Na2ScO6Br in R-3 was studied in rVV10, where its lowest zone-center optical phonon frequency (negative if imaginary) equals 95.03 cm⁻¹.